DFT results

| Crystal | Symmetry | System | Method | Remark | Result |
|---|---|---|---|---|---|
| CaBiMn2O6 | Pmn21, orthorhombic | - | r2SCAN+U | - | distance to the convex hull 22 meV per atom; DOS at the Fermi level 0.16 per eV per atom; Sommerfeld constant without mass enhancement 3.8 mJ/(mol K²); crystal density 6.76 g/cm^3; formation energy per atom including spin-orbit coupling -2.073 eV/atom |
| WRuGe2 (110) surface | Fm-3m, cubic | t_film = 4.3 Å | PBEsol+DMFT | - | coefficient of the T-linear term in the electronic heat capacity 5.156 mJ/(mol K²) |
| FeCo6Ga3 | P21/m | - | r²SCAN | - | distance to the convex hull 28 meV per atom; cohesion energy 4.30 eV/atom; DOS at the Fermi level 0.27 per eV per atom; Sommerfeld constant without mass enhancement 6.4 mJ/(mol K²); crystal density 8.87 g/cm^3 |
| K2BiF5 (potassium pentafluorobismuthate(III)) | Pnma, orthorhombic | - | r²SCAN | - | vibrational entropy at 50 K 32.0 J/(mol K); vibrational entropy at 100 K 92.0 J/(mol K); vibrational entropy at 200 K 192.8 J/(mol K); vibrational entropy at 298 K 263.2 J/(mol K); vibrational entropy at 600 K 396.8 J/(mol K); vibrational entropy at 1000 K 497.6 J/(mol K) |
| MnInCr4Se8 | F-43m, cubic | - | r²SCAN | - | distance to the convex hull 13 meV per atom; cohesion energy 3.67 eV/atom; DOS at the Fermi level 0.39 per eV per atom; Sommerfeld constant without mass enhancement 12.7 mJ/(mol K²); crystal density 5.32 g/cm^3 |
| Zn2TaN3 | Cmc21 | - | r²SCAN | - | vibrational entropy at 50 K 9.6 J/(mol K); vibrational entropy at 100 K 36.6 J/(mol K); vibrational entropy at 200 K 86.4 J/(mol K); vibrational entropy at 298 K 127.2 J/(mol K); vibrational entropy at 600 K 216.0 J/(mol K); vibrational entropy at 1000 K 288.6 J/(mol K) |
| Sr6CaHf(BO3)6 | R-3 | - | r²SCAN | - | heat capacity at constant volume (50 K) 109 J/(mol K); heat capacity at constant volume (100 K) 272 J/(mol K); heat capacity at constant volume (200 K) 448 J/(mol K); heat capacity at constant volume (298 K) 544 J/(mol K); heat capacity at constant volume (600 K) 691 J/(mol K); heat capacity at constant volume (1000 K) 752 J/(mol K) |
| KCu2Cl4F | P-1, triclinic | - | PET-OMat, harmonic, on a structure that the potential relaxed and DFT didn't | - | upper-to-lower edge frequency ratio of the lowest phonon band gap (machine-learning potential, 1 if no gap) 1.04; E_ZP (ML potential) 29.9 meV per atom; vibrational entropy at 298 K from a machine-learning potential 304.8 J/(mol K) |
| glassy GeAsSe (atomic ratio Ge:As:Se = 23:35:42) | - | - | r2SCAN+rVV10 | a learned potential made the glass | lattice vibrational entropy at 300 K 4.70 k_B per atom; ZPE 28.4 meV per atom |
| Pb2TeO5 | C2/c | - | r²SCAN | - | vibrational entropy at 50 K 32.0 J/(mol K); vibrational entropy at 100 K 77.6 J/(mol K); vibrational entropy at 200 K 152.8 J/(mol K); vibrational entropy at 298 K 212.8 J/(mol K); vibrational entropy at 600 K 336.0 J/(mol K); vibrational entropy at 1000 K 434.4 J/(mol K) |
| La2AgSe | Cmcm, orthorhombic | - | r2SCAN+rVV10 | - | distance to the convex hull 34 meV per atom; cohesion energy 4.81 eV/atom; DOS at the Fermi level 0.67 per eV per atom; Sommerfeld constant without mass enhancement 6.28 mJ/(mol K²); crystal density 6.73 g/cm^3 |
| Cu3ZnTe4 | I-42m, tetragonal | - | r2SCAN+rVV10, harmonic, at constant volume | - | C_V(298 K) from r2SCAN harmonic phonons 192.0 J/(mol K) |
| La8CuSi2 | C2/m, monoclinic | - | r²SCAN | - | distance to the convex hull 45 meV per atom; cohesion energy 4.38 eV/atom; DOS at the Fermi level 0.95 per eV per atom; Sommerfeld constant without mass enhancement 24.6 mJ/(mol K²); crystal density 6.20 g/cm^3 |
| La2CuS4 | P21/m | - | r²SCAN | - | distance to the convex hull 19 meV per atom; cohesion energy 5.25 eV/atom; DOS at the Fermi level 0.09 per eV per atom; Sommerfeld constant without mass enhancement 1.47 mJ/(mol K²); crystal density 5.05 g/cm^3 |
| VFe4Pt5 | P4/mmm, tetragonal | - | r²SCAN | - | distance to the convex hull 33 meV per atom; cohesion energy 5.57 eV/atom; DOS at the Fermi level 0.62 per eV per atom; Sommerfeld constant without mass enhancement 14.7 mJ/(mol K²); crystal density 14.91 g/cm^3; formation energy per atom including spin-orbit coupling -0.387 eV/atom |
| Ti2Ru3Ga | P-3m1, trigonal | - | r²SCAN | - | distance to the convex hull 0.0 meV per atom; cohesion energy 5.94 eV/atom; DOS at the Fermi level 0.53 per eV per atom; Sommerfeld constant without mass enhancement 7.56 mJ/(mol K²); crystal density 9.23 g/cm^3 |